We ran r²SCAN+rVV10 on Sb2As3Se9 in P21/c and found that its shear modulus is 8 GPa and its Young's modulus is 20 GPa.
When CaRhIn in Pnma is calculated with r²SCAN, the field gradient Vzz (Ca) is 1.45 ×10²¹ V/m², the field gradient's asymmetry (Ca) is 0.23, the quadrupole coupling size (Ca) is 1.43 MHz, the highest NQR line (Ca) is 0.305 MHz, the field gradient Vzz (Rh) is -2.76 ×10²¹ V/m² and the field gradient's asymmetry (Rh) is 0.95.
When the Al4CuPdY2 (1 0 2) surface in Amm2 (top layer half a layer of Y, then Y, Al and CuAl and, on the other side, top layer half a layer of Y, then Al and PdAl) is calculated with r²SCAN, the mean surface energy is 1.56 J/m² and the mean tensile surface stress averaged over directions is 1.7 N/m.
When Pt8PdB5 in C2/m is calculated with r²SCAN, the nearest neighbours (Pt–B) is 2.06 Å and the nearest neighbours (Pd–B) is 2.21 Å.